First-principles data

Q: What does DFT-r2SCAN give for orthorhombic Mg-Ir-Ga compound MgIrGa (Pnma, No. 62)?
A: The unit cell volume is 188.0 Å³, the number of atoms in the cell is 12 and the volume per atom is 15.67 Å³.

Task: estimate the vdW-DF3-opt2 result for tetragonal Bi$_2$OS$_2$ (P4/nmm, No. 129).
Answer: cell volume V 219.0 Å³, number of atoms in the cell 10 and volume per atom 21.90 Å³

Task: estimate the r2SCAN+rVV10 result for monoclinic Rb$_2$(SH)I (P2$_1$/m, No. 11).
Answer: unit cell volume 345.6 Å³ and number of atoms in the cell 10

Q: What does DFT-PBEsol give for beta-SrCN2 (R-3m)?
A: The unit-cell volume (hexagonal axes) is 203.2 Å³, the number of atoms in the cell is 12 and the volume per atom is 16.93 Å³.